MnFeIrSi (manganese iron iridium silicide) (#216)
functional: r²SCAN
wavelength (dip in reflectance): 620 nm
reflectance (dip in reflectance): 45 %

intermetallic MgIn2Sn6 (#12)
functional: r²SCAN
wavelength (dip in reflectance): 670 nm
reflectance (dip in reflectance): 46 %

VRh3Zn2 (P4/mmm)
functional: r²SCAN
wavelength (dip in reflectance): 700 nm
reflectance (dip in reflectance): 55 %

MgZn2-type KAg2
functional: r²SCAN
wavelength (dip in reflectance): 730 nm
reflectance (dip in reflectance): 48 %

intermetallic Pt9Zn2Ga (#123)
functional: r²SCAN
wavelength (dip in reflectance): 660 nm
reflectance (dip in reflectance): 56 %

Fe2NiGaN (P4/mmm)
functional: r²SCAN
wavelength (dip in reflectance): 420 nm
reflectance (dip in reflectance): 43 %

intermetallic BaAg2 (#191)
functional: r²SCAN
wavelength (dip in reflectance): 400 nm
reflectance (dip in reflectance): 44 %

PaPt3 (P63/mmc)
functional: r²SCAN
wavelength (dip in reflectance): 550 nm
reflectance (dip in reflectance): 44 %